DFT results

We ran r2SCAN on Ba2Pd6AuBi (R-3) and found that its nearest neighbours (Pd–Au) is 2.67 Å, its nearest neighbours (Pd–Bi) is 2.71 Å and its nearest neighbours (Ba–Au) is 3.18 Å.